Computed values

r2SCAN gives Sc2ZrRu3 in P4/mmm an electrons per atom (filled shells, Sc 3d) of 1.8, a band centre from the Fermi level (filled shells, Sc 3d) of -1.79 eV, an electrons per atom (filled shells, Zr 4d) of 2.9, a band centre from the Fermi level (filled shells, Zr 4d) of -2.41 eV, an electrons per atom (filled shells, Ru 4d) of 7.5 and a band centre from the Fermi level (filled shells, Ru 4d) of -1.83 eV.
r2SCAN predicts that BiMg₂Pd₂ in #127 has an electrons per atom (filled shells, Pd 4d) of 9.6, a band centre from the Fermi level (filled shells, Pd 4d) of -3.04 eV, an electrons per atom (filled shells, Bi 6s) of 1.9, a band centre from the Fermi level (filled shells, Bi 6s) of -11.13 eV, an electrons per atom (filled shells, Bi 6p) of 3.7 and a band centre from the Fermi level (filled shells, Bi 6p) of -3.35 eV.
r2SCAN gives Ge₂In₂Y₅ in #64 an electrons per atom (filled shells, Y 4d) of 2.0, a band centre from the Fermi level (filled shells, Y 4d) of -1.79 eV, an electrons per atom (filled shells, In 5s) of 1.3, a band centre from the Fermi level (filled shells, In 5s) of -5.49 eV, an electrons per atom (filled shells, In 5p) of 2.4 and a band centre from the Fermi level (filled shells, In 5p) of -1.40 eV.
r2SCAN+rVV10 predicts that C16H16CdO10S in C2 has an electrons per atom (filled shells, Cd 4d) of 10, a band centre from the valence band top (filled shells, Cd 4d) of -7.07 eV, an electrons per atom (filled shells, H 1s) of 0.6, a band centre from the valence band top (filled shells, H 1s) of -6.13 eV, an electrons per atom (filled shells, C 2p) of 2.7 and a band centre from the valence band top (filled shells, C 2p) of -5.06 eV.
r2SCAN predicts that IrMgO₄ in #14 has an electrons per atom (filled shells, Ir 5d) of 6.1, a band centre from the Fermi level (filled shells, Ir 5d) of -5.05 eV, an electrons per atom (filled shells, O 2p) of 4.9 and a band centre from the Fermi level (filled shells, O 2p) of -3.64 eV.
r2SCAN+U predicts that BaF₅Ni in #71 has an electrons per atom (filled shells, Ba 5p) of 6.0, a band centre from the valence band top (filled shells, Ba 5p) of -8.95 eV, an electrons per atom (filled shells, Ni 3d) of 7.9, a band centre from the valence band top (filled shells, Ni 3d) of -2.67 eV, an electrons per atom (filled shells, F 2p) of 5.7 and a band centre from the valence band top (filled shells, F 2p) of -1.99 eV.
r2SCAN+rVV10 predicts that C₁₅H₁₀Cl₂O in #2 has an electrons per atom (filled shells, C 2p) of 2.8, a band centre from the valence band top (filled shells, C 2p) of -4.73 eV, an electrons per atom (filled shells, H 1s) of 0.7, a band centre from the valence band top (filled shells, H 1s) of -5.70 eV, an electrons per atom (filled shells, O 2p) of 4.6 and a band centre from the valence band top (filled shells, O 2p) of -2.93 eV.